HSE06 hybrid DFT gives CsCuF3 (space group I4/mcm) a ΔH_f of -2.1 eV/atom. HSE06+D3 predicts that MgTe (space group F-43m) has a ΔH_f of -1.0 eV/atom. When MgTe (wurtzite (B4), P63mc) is measured, the formation enthalpy is -208 kJ/mol (298 K).